Simulation summary

LaMg$_{5}$Ga$_{2}$ intermetallic (Immm) | PBEsol | calculated electronic band gap: 0.00 eV
Y$_{2}$AlGe$_{2}$Si(101) surface (Pnma) | r2SCAN | work function Φ: 3.14 eV